Simulation summary

Formula	Symmetry	Functional	Remark	Total magnetic moment [μB per formula unit]
MgFeO₃	R3̄	rev-vdW-DF2	other calculations of this phase find no net moment	2.0
nickel perrhenate	P3̄m1	HSE06	-	2.00